Bi(TeO3)I (100) (P21/c) by band alignment in G0W0 (on r2SCAN's bands) -> surface G0W0 ionization potential 7.56 eV, E_vac − E_CBM (G0W0, most stable face) 3.61 eV
InTe(100) grown on GaF3(11-20) by r2SCAN+rVV10 (remark: this method failed a lab check: work of separation) -> work of separation per unit area 0.455 J m⁻²
TaRuIrPt (Pmmm) by r2SCAN -> CIELAB lightness 82, a* value -2, CIE b* -1, C* 2
NaSbO3/SrGeO3 on NaSbO3(001) by a dielectric-dependent hybrid with spin–orbit coupling -> VBO (NaSbO3 − SrGeO3) -1.012 eV, calculated band gap of NaSbO3 3.815 eV, calculated band gap of SrGeO3 2.413 eV
Tl6RuF12 (P-1) by r2SCAN -> E_hull 43 meV/atom, cohesive energy of the solid 3.52 eV per atom, ρ 7.03 g/cc, formation energy with SOC -1.924 eV per atom
Rb3LuBrCl5 (P1) by r2SCAN -> formation energy from the elements -2.4 eV per atom
Rb2PtNpO6 (I4/mmm) by r2SCAN -> net magnetization 0.1 μB/atom
MnAu6Al (I4/mmm) by r2SCAN -> average Mn Bader charge 1.06 e, average Au Bader charge -0.50 e, average Al Bader charge 1.94 e